First-principles data

Q: What does r²SCAN shifted to the HSE06 gap give for Ba2Ca(VO)2(PO4)4 (space group Pc)?
A: The RI at 589 nm (38° from the c axis) is 1.89, the b-axis refractive index at 589 nm is 1.90 and the refractive index at 589 nm for light polarized at 51° to a is 1.95.

Q: What does r²SCAN+U shifted to the HSE06 gap give for VSe$_{2}$O$_{6}$ (space group P2$_{1}$/c, monoclinic)?
A: The RI at 589 nm (close to the ab-plane normal) is 2.01, the b-axis refractive index at 589 nm is 2.03 and the refractive index at 589 nm for light polarized at 10° to a is 2.19.

Q: What does r²SCAN+rVV10 shifted to the HSE06 gap give for CaKBr$_{2}$Cl (space group Cmcm, orthorhombic)?
A: The refractive index along the a axis at 589 nm is 1.75, the b-axis refractive index at 589 nm is 1.74 and the n (E ∥ c, λ = 589 nm) is 1.72.

Q: What does r²SCAN+U shifted to the HSE06 gap give for Co$_{2}$NaF$_{5}$ (space group Cmcm, orthorhombic)?
A: The refractive index along the a axis at 589 nm is 1.48, the b-axis refractive index at 589 nm is 1.49 and the n (E ∥ c, λ = 589 nm) is 1.48.